Computed values

Compound; Space group; Theory; Remark; Result
V2FePt6; #189; DFT (r2SCAN); -; unit cell volume (Z = 1) 131.0 Å³
Fe; #225; DFT (r2SCAN); doubtful; "unit cell volume (4 atoms) 39.75 Å³; volume per atom 9.937 Å³"
SbBr3; #12; PBE+D3(BJ); -; "unit cell volume 544.4 Å³; number of atoms in the cell 16"
CdGa4P4Se; #8; hybrid DFT (HSE06); -; "unit cell volume (Z = 2) 434.6 Å³; volume per atom 21.73 Å³"
Al2Se5; #87; SevenNet-0 (machine-learned potential); -; "unit cell volume (Z = 2) 369.5 Å³; volume per atom 26.39 Å³"
BaMoSe4; #125; DFT (r2SCAN); -; "unit cell volume 415.1 Å³; number of formula units Z 2; volume per atom 34.59 Å³"
Sc2RuGa; P4/mmm; DFT (r2SCAN); -; "unit cell volume 69.32 Å³; number of formula units Z 1"
Cs2AgPtCl6; #123; r2SCAN+rVV10; -; unit cell volume (Z = 2) 533.4 Å³
CsIn3Br4; #65; r2SCAN+SOC; -; "unit cell volume 631.4 Å³; number of atoms in the cell 16"
Li2C3; #12; DFT (LDA); -; "unit cell volume 182.6 Å³; number of atoms in the cell 20; volume per atom 9.130 Å³"
Ga5Te6; C2/m; DFT-PBEsol; -; unit cell volume (Z = 2) 558.4 Å³
KMnF2Cl2; #123; DFT (r2SCAN); -; unit cell volume (Z = 1) 120.5 Å³